Simulation summary

monoclinic Cu1 Nb1 O3 (C2/m) was studied in PBE, where its volume of the unit cell equals 313.1 Å³ and its number of atoms in the cell equals 20.
Within rVV10, triclinic C12H10Cl2ZnN2O4 (P-1) is found to have a conventional cell volume of 322.9 Å³ and a number of atoms in the cell of 31.
trigonal Gd2 O2 Se1 (P-3m1) was studied in PBEsol, where its cell volume V equals 87.54 Å³, its number of atoms in the cell equals 5 and its volume per atom equals 17.51 Å³.
Within r2SCAN+D3(BJ)-ATM, hexagonal Ru3 Ta1 (P6_3/mmc) is found to have a cell volume (8 atoms) of 115.6 Å³ and a volume per atom of 14.45 Å³.
Within r2SCAN, PdPt3Sn8 (Pm-3m) is found to have a cell volume (12 atoms) of 273.8 Å³.
C13H15NO4 (P-1) was studied in r2SCAN+rVV10, where its conventional cell volume equals 579.5 Å³ and its number of atoms in the cell equals 66.
claudetite II (As2O3) (P2_1/c) was studied in HSE06+D3, where its unit cell volume equals 317.8 Å³, its number of formula units Z equals 4 and its volume per atom equals 15.89 Å³.
Ge3Sn (R3m) was studied in SevenNet-l3i5 (machine-learned potential), where its volume of the conventional unit cell (hexagonal axes) equals 316.0 Å³ and its number of atoms in the cell equals 12.
Within r2SCAN, monoclinic Mo1 N3 Nb2 (C2/m) is found to have a volume of the conventional unit cell (Z = 4) of 256.0 Å³.
rhombohedral Ag3 S8 Ti3 (R-3m) was studied in N12, where its unit cell volume (hexagonal axes) equals 809.7 Å³ and its number of formula units Z equals 3.
Within PBE, trigonal Ge15 Si1 (P3m1) is found to have a volume of the unit cell (16 atoms) of 379.5 Å³.
monoclinic CoGe was studied in r2SCAN, where its cell volume (Z = 8) equals 207.4 Å³.
Within PBEsol, orthorhombic Np1 O2 Se2 Th1 (Imma) is found to have a volume of the unit cell (Z = 4) of 427.1 Å³.
Within r2SCAN, orthorhombic As2 Cs1 Ir3 Ru1 Si2 Sr1 (Pmm2) is found to have a unit cell volume (Z = 1) of 212.1 Å³ and a volume per atom of 21.21 Å³.
Within r2SCAN, Ce3Pb5Sn2 (Cmmm) is found to have a volume of the unit cell (20 atoms) of 588.2 Å³.
Within r2SCAN, orthorhombic Bi1 Cu4 In1 Sn2 (Pmm2) is found to have a conventional cell volume of 153.6 Å³, a number of formula units Z of 1 and a volume per atom of 19.20 Å³.
Within revTPSS, monoclinic Ag1 In3 K2 Se6 (C2/c) is found to have a unit cell volume (96 atoms) of 2954 Å³.
tetragonal Cl4 Cr1 Rb2 (I4/mmm) was studied in r2SCAN+U, where its unit cell volume equals 407.3 Å³ and its number of formula units Z equals 2.
Within PBE, tetragonal Co2 Pd1 Si8 Ti1 (P4/mmm) is found to have a unit cell volume (12 atoms) of 174.7 Å³.
PtNiGeSi (Pm) was studied in PBE, where its conventional cell volume (Z = 2) equals 116.7 Å³.
cubic Ag1 Pt4 Sr1 (F-43m) was studied in r2SCAN, where its unit cell volume equals 444.2 Å³, its number of atoms in the cell equals 24 and its volume per atom equals 18.51 Å³.
In3AlAs3Sb (Pmm2) was studied in PBEsol, where its volume of the conventional unit cell (8 atoms) equals 225.0 Å³ and its volume per atom equals 28.13 Å³.
Within r2SCAN, Ag2SeS3 (Cc) is found to have a unit cell volume (24 atoms) of 538.4 Å³.
Within rSCAN, CaCo2SiP (I4mm) is found to have a cell volume V (Z = 2) of 141.3 Å³.